DFT results

At the DFT (r2SCAN) level, Pt₂AuGe₄ (space group R-3m, no. 166) shows an electronic density of states at the Fermi level N(E_F) of 0.32 per eV per atom.

At the DFT (r2SCAN) level, La5Pd5Zn2 (space group C2/m) shows an electronic density of states at the Fermi level N(E_F) of 0.57 per eV per atom.

At the DFT (r2SCAN) level, Ag₆SiO₄(SeO₄) (space group I4₁/amd, no. 141) shows an electronic density of states at the Fermi level N(E_F) of 0.018 per eV per atom.

According to DFT (r2SCAN), TaFeRhGa (space group F-43m) has an electronic density of states at the Fermi level N(E_F) of 0.30 per eV per atom.

According to DFT (r2SCAN), Zr₅Ni₄Al (space group P4/m, no. 83) has an electronic density of states at the Fermi level N(E_F) of 0.59 per eV per atom.

At the DFT (r2SCAN) level, ScHfRu₂ (space group Fm-3m, no. 225) shows an electronic density of states at the Fermi level N(E_F) of 0.43 per eV per atom.

At the DFT (r2SCAN) level, Y₃GaS₂ (space group Immm, no. 71) shows an electronic density of states at the Fermi level N(E_F) of 0.18 per eV per atom.

According to DFT (r2SCAN), LaYPdAg (space group Amm2) has an electronic density of states at the Fermi level N(E_F) of 0.68 per eV per atom.

At the DFT (r2SCAN) level, NiPdPtCu (space group P4mm, no. 99) shows an electronic density of states at the Fermi level N(E_F) of 0.76 per eV per atom.

At the DFT (r2SCAN) level, CrMn₃Ir₁₂ (space group P4/mmm, no. 123) shows an electronic density of states at the Fermi level N(E_F) of 0.82 per eV per atom.

At the DFT (r2SCAN) level, SrLaAu10 (space group Pmmm) shows an electronic density of states at the Fermi level N(E_F) of 0.44 per eV per atom.

According to DFT (r2SCAN), ScZr₅In₂ (space group Pbam, no. 55) has an electronic density of states at the Fermi level N(E_F) of 0.95 per eV per atom.

At the DFT (r2SCAN) level, CaY₅Ag₄ (space group P4/mmm, no. 123) shows an electronic density of states at the Fermi level N(E_F) of 0.71 per eV per atom.

According to DFT (r2SCAN), BaPdZn₆ (space group P4/mmm, no. 123) has an electronic density of states at the Fermi level N(E_F) of 0.46 per eV per atom.

According to r2SCAN+U, Ba₃NiSn₂O₉ (space group P-3m1, no. 164) has an electronic density of states at the Fermi level N(E_F) of 0.34 per eV per atom.

At the DFT (r2SCAN) level, Ti₃PdZn₄ (space group P4/mmm, no. 123) shows an electronic density of states at the Fermi level N(E_F) of 0.39 per eV per atom.

At the r2SCAN+rVV10 level, ScPTe (space group Pmm2, no. 25) shows an electronic density of states at the Fermi level N(E_F) of 0.26 per eV per atom.

According to DFT (r2SCAN), Y₂Ir₂Cu (space group Immm, no. 71) has an electronic density of states at the Fermi level N(E_F) of 0.56 per eV per atom.

At the DFT (r2SCAN) level, 1H-CaAlSi shows an electronic density of states at the Fermi level N(E_F) of 0.32 per eV per atom.

According to DFT (r2SCAN), Np₂N (space group P-3m1, no. 164) has an electronic density of states at the Fermi level N(E_F) of 1.06 per eV per atom.

According to DFT (r2SCAN), LaPt₃Au₉ (space group C2/m, no. 12) has an electronic density of states at the Fermi level N(E_F) of 0.26 per eV per atom.

According to DFT (r2SCAN), ZrZn₂Si (space group P4/mmm, no. 123) has an electronic density of states at the Fermi level N(E_F) of 0.24 per eV per atom.

According to DFT (r2SCAN), Ni₈Ga₂B (space group Immm, no. 71) has an electronic density of states at the Fermi level N(E_F) of 0.59 per eV per atom.

At the r2SCAN+rVV10 level, CaYbAsCl (space group R3m, no. 160) shows an electronic density of states at the Fermi level N(E_F) of 0.38 per eV per atom.

According to DFT (r2SCAN), Zn₂Ga₃Al₂ (space group Immm, no. 71) has an electronic density of states at the Fermi level N(E_F) of 0.30 per eV per atom.

At the DFT (r2SCAN) level, La₂Rh₂Ir₃B₄ (space group Fmmm, no. 69) shows an electronic density of states at the Fermi level N(E_F) of 0.33 per eV per atom.

According to DFT (r2SCAN), PdAu6Sn (space group Amm2) has an electronic density of states at the Fermi level N(E_F) of 0.35 per eV per atom.

At the DFT (r2SCAN) level, Chevrel-phase SrMo₆S₈ shows an electronic density of states at the Fermi level N(E_F) of 0.37 per eV per atom.

According to DFT (r2SCAN), SrIr2B2 (space group Fddd) has an electronic density of states at the Fermi level N(E_F) of 0.17 per eV per atom.

According to DFT (r2SCAN), Sc2C (space group P-3m1) has an electronic density of states at the Fermi level N(E_F) of 0.45 per eV per atom.

At the DFT (r2SCAN) level, Ba7Al(BO3)6 (space group R-3) shows an electronic density of states at the Fermi level N(E_F) of 0.37 per eV per atom.

At the DFT (r2SCAN) level, V2Ni (space group Fmmm) shows an electronic density of states at the Fermi level N(E_F) of 0.93 per eV per atom.